formula; symmetry; theory; result
orthorhombic Cu₅Rh₅La₂; Pmmm, #47; r²SCAN; "NN Cu–Cu separation 2.50 Å; first-neighbor distance r(Rh–Cu) 2.52 Å; first-neighbor distance r(La–Cu) 2.99 Å"
monoclinic HfEr₂Rb₂Te₆; C2/m, #12; r2SCAN+rVV10; "first-neighbor distance r(Hf–Te) 2.91 Å; first-neighbor distance r(Er–Te) 3.04 Å; first-neighbor distance r(Rb–Te) 3.59 Å"